Calculated properties

Calculations on LiGaSnF6 (Cm) with r²SCAN yield a unit cell volume of 242.3 Å³ and a number of atoms in the cell of 18.
With r²SCAN, we obtain for zavaritskite (BiOF) a volume of the unit cell (6 atoms) of 87.12 Å³.
Calculations on Heusler Co2MnSi (Fm-3m) with PBE0 yield a unit cell volume of 175.0 Å³ and a number of atoms in the cell of 16.
Calculations on half-Heusler BiNiY (F-43m, no. 216) with PW91 yield a unit cell volume (Z = 4) of 272.9 Å³.
Calculations on zinc blende InN with PBE yield a volume of the unit cell (Z = 4) of 129.1 Å³.
Calculations on half-Heusler NiTmSb with PET-OMat-S (machine-learned potential) yield a unit cell volume (Z = 4) of 248.8 Å³ and a volume per atom of 20.73 Å³.
With r²SCAN, we obtain for HfVO4 (P-4m2) a unit cell volume of 60.88 Å³ and a number of formula units Z of 1.
Calculations on PuMnCeO6 (P42nm, no. 102) with r²SCAN+U yield a volume of the unit cell (Z = 2) of 250.4 Å³.
With r²SCAN+rVV10, we obtain for Rb2BrCl (R-3m, no. 166) a unit-cell volume (hexagonal axes, 12 atoms) of 450.1 Å³.
With optB88-vdW, we obtain for Hg4SSeTe2 (Amm2) a unit cell volume (16 atoms) of 519.6 Å³.
Calculations on Hf3S4SeTe (Cm, no. 8) with vdW-DF3-opt2 yield a unit cell volume of 431.9 Å³ and a number of formula units Z of 2.
Calculations on VCo2Si6 (P-3m1, no. 164) with PET-OMat-S (machine-learned potential) yield a unit cell volume of 123.1 Å³ and a number of atoms in the cell of 9.
Calculations on AlFeCo2 (Fm-3m, no. 225) with PET-OMat-S (machine-learned potential) yield a unit-cell volume of 184.4 Å³ and a number of formula units Z of 4.
With r²SCAN, we obtain for BaLaAuTe3 (Cmcm) a volume of the conventional unit cell (24 atoms) of 825.0 Å³.
With r²SCAN+rVV10, we obtain for Tc3Mo3NaTe3Se5 (P1, no. 1) a cell volume of 333.2 Å³, a number of atoms in the cell of 15 and a volume per atom of 22.21 Å³.
With PBE, we obtain for Ca5Sr3 (I4/mmm, no. 139) a cell volume of 747.4 Å³ and a number of formula units Z of 2.
Calculations on GaWN3 (Cc) with r²SCAN yield a volume of the unit cell (20 atoms) of 332.6 Å³ and a volume per atom of 16.63 Å³.
With r²SCAN, we obtain for Al2GaNi4 (I4/mmm, no. 139) a unit cell volume (Z = 2) of 162.3 Å³.
With SevenNet-l3i5 (machine-learned potential), we obtain for SnPb4S3Te2 (I4mm, no. 107) a volume of the conventional unit cell of 605.4 Å³ and a number of atoms in the cell of 20.
Calculations on PdNiTi2 (Cmmm, no. 65) with r²SCAN+rVV10 yield a cell volume (8 atoms) of 113.0 Å³.
With LDA, we obtain for ScBr2Cl (P1, no. 1) a volume of the unit cell of 212.5 Å³ and a number of atoms in the cell of 8.
With PBE, we obtain for fcc Ir a unit cell volume of 58.11 Å³ and a number of atoms in the cell of 4.
Calculations on ZnBeSeTe (Ima2, no. 46) with HSE06 yield a volume of the conventional unit cell of 726.9 Å³ and a number of atoms in the cell of 32.
Calculations on TiZrBa2O6 (P4/mmm, no. 123) with PBEsol yield a conventional cell volume (10 atoms) of 136.5 Å³ and a volume per atom of 13.65 Å³.